Calculated properties

Task: estimate the r2SCAN result for Zr3Ni20B6 in Fm-3m.
Answer: elastic modulus c11 364 GPa, elastic modulus c12 174 GPa and elastic modulus c44 88.0 GPa

Task: estimate the r2SCAN+rVV10 result for HfTeSe₄ in P2/m.
Answer: elastic modulus c44 41.0 GPa, elastic modulus c55 11.3 GPa, elastic modulus c66 9.6 GPa, elastic modulus c15 -0.3 GPa, elastic modulus c25 -4.8 GPa and elastic modulus c35 3.8 GPa

Q: What does r2SCAN+U+rVV10 and HSE06 give for NH₄FePO₄·H₂O in Pc?
A: The elastic modulus c46 is 2.7 GPa.

Q: What does r2SCAN+rVV10 give for C6H12Ga4O18P6 in P-1?
A: The elastic modulus c11 is 60.8 GPa, the elastic modulus c12 is 15.3 GPa, the elastic modulus c13 is 23.7 GPa, the elastic modulus c22 is 88.2 GPa, the elastic modulus c23 is 31.4 GPa and the elastic modulus c33 is 113 GPa.

Task: estimate the r2SCAN result for HgAg₂SiSe₂S₂ in Fmm2.
Answer: elastic modulus c11 69.1 GPa, elastic modulus c12 36.2 GPa, elastic modulus c13 47.7 GPa, elastic modulus c22 98.6 GPa, elastic modulus c23 51.9 GPa and elastic modulus c33 71.8 GPa

Task: estimate the r2SCAN result for Al₉Rh₂ in P2₁/c.
Answer: elastic modulus c44 82.9 GPa, elastic modulus c55 62.0 GPa, elastic modulus c66 70.1 GPa, elastic modulus c15 -18.6 GPa, elastic modulus c25 4.7 GPa and elastic modulus c35 -12.4 GPa

Q: What does r2SCAN give for GaZn₃AgS₅ in P1?
A: The elastic modulus c11 is 138 GPa, the elastic modulus c12 is 45.8 GPa, the elastic modulus c13 is 46.9 GPa, the elastic modulus c22 is 113 GPa, the elastic modulus c23 is 56.7 GPa and the elastic modulus c33 is 115 GPa.

Q: What does r2SCAN give for Fe₂ScSi₂ in Pbcm?
A: The elastic modulus c44 is 114 GPa, the elastic modulus c55 is 77.9 GPa and the elastic modulus c66 is 120 GPa.

Task: estimate the r2SCAN result for RuBa₂N₂ in I4/mmm.
Answer: elastic modulus c11 97.3 GPa, elastic modulus c12 41.9 GPa, elastic modulus c13 40.0 GPa, elastic modulus c33 114 GPa, elastic modulus c44 17.0 GPa and elastic modulus c66 41.0 GPa

Task: estimate the r2SCAN result for Y₆SeS₅ in C2/m.
Answer: elastic modulus c46 35.3 GPa

Q: What does r2SCAN give for La2Rh3Ge5 in Ibam?
A: The elastic modulus c44 is 73.2 GPa, the elastic modulus c55 is 44.2 GPa and the elastic modulus c66 is 69.3 GPa.

Q: What does r2SCAN give for Mn2Pd5Pt2 in P-1?
A: The elastic modulus c24 is 18.2 GPa, the elastic modulus c25 is 7.5 GPa, the elastic modulus c26 is -4.5 GPa, the elastic modulus c34 is -8.8 GPa, the elastic modulus c35 is -23.3 GPa and the elastic modulus c36 is -21.3 GPa.

Task: estimate the r2SCAN result for Ir₂MnMg in P4/mmm.
Answer: elastic modulus c11 358 GPa, elastic modulus c12 71.5 GPa, elastic modulus c13 146 GPa, elastic modulus c33 281 GPa, elastic modulus c44 143 GPa and elastic modulus c66 70.1 GPa

Task: estimate the r2SCAN result for Y4Ge3Si in Pmm2.
Answer: elastic modulus c11 167 GPa, elastic modulus c12 70.2 GPa, elastic modulus c13 20.5 GPa, elastic modulus c22 165 GPa, elastic modulus c23 38.7 GPa and elastic modulus c33 197 GPa

Q: What does r2SCAN+rVV10 give for VCoS₃ in P2₁/m?
A: The elastic modulus c44 is 66.2 GPa, the elastic modulus c55 is 47.9 GPa, the elastic modulus c66 is 65.6 GPa, the elastic modulus c15 is 0.9 GPa, the elastic modulus c25 is -8.0 GPa and the elastic modulus c35 is -18.7 GPa.

Task: estimate the r2SCAN+U result for NbTiO₄ in P2₁/c.
Answer: elastic modulus c11 318 GPa, elastic modulus c12 181 GPa, elastic modulus c13 140 GPa, elastic modulus c22 286 GPa, elastic modulus c23 170 GPa and elastic modulus c33 333 GPa

Q: What does r2SCAN give for BaCuIn4 in Cmcm?
A: The elastic modulus c11 is 81.5 GPa, the elastic modulus c12 is 28.5 GPa, the elastic modulus c13 is 40.3 GPa, the elastic modulus c22 is 81.1 GPa, the elastic modulus c23 is 19.5 GPa and the elastic modulus c33 is 79.7 GPa.

Task: estimate the r2SCAN result for LiDyW2O8 in P2/c.
Answer: elastic modulus c44 21.6 GPa, elastic modulus c55 38.8 GPa, elastic modulus c66 56.2 GPa, elastic modulus c15 -5.3 GPa, elastic modulus c25 37.2 GPa and elastic modulus c35 2.0 GPa

Q: What does r2SCAN+rVV10 give for BaBi5 in Immm?
A: The elastic modulus c11 is 60.5 GPa, the elastic modulus c12 is 27.8 GPa, the elastic modulus c13 is 42.5 GPa, the elastic modulus c22 is 62.3 GPa, the elastic modulus c23 is 19.9 GPa and the elastic modulus c33 is 50.2 GPa.

Task: estimate the r2SCAN+rVV10 result for Pd₃SrBa₇ in Cm.
Answer: elastic modulus c11 24.2 GPa, elastic modulus c12 6.3 GPa, elastic modulus c13 5.7 GPa, elastic modulus c22 25.8 GPa, elastic modulus c23 8.3 GPa and elastic modulus c33 26.3 GPa

Task: estimate the r2SCAN result for MoMnSr₂N₄ in Pmmn (remark: elastically unstable).
Answer: elastic modulus c11 180 GPa, elastic modulus c12 48.1 GPa, elastic modulus c13 45.1 GPa, elastic modulus c22 178 GPa, elastic modulus c23 81.8 GPa and elastic modulus c33 177 GPa

Q: What does r2SCAN give for Sn₂Al₃PtSc₃ in P6̄2m?
A: The elastic modulus c11 is 150 GPa, the elastic modulus c12 is 63.2 GPa, the elastic modulus c13 is 63.9 GPa, the elastic modulus c33 is 185 GPa and the elastic modulus c44 is 73.6 GPa.

Q: What does r2SCAN give for PtRh₃Ge₄ in Pm?
A: The elastic modulus c11 is 338 GPa, the elastic modulus c12 is 127 GPa, the elastic modulus c13 is 127 GPa, the elastic modulus c22 is 205 GPa, the elastic modulus c23 is 140 GPa and the elastic modulus c33 is 259 GPa.

Q: What does r2SCAN give for SnCu₅ in C2?
A: The elastic modulus c11 is 170 GPa, the elastic modulus c12 is 143 GPa, the elastic modulus c13 is 94.4 GPa, the elastic modulus c22 is 174 GPa, the elastic modulus c23 is 92.7 GPa and the elastic modulus c33 is 239 GPa.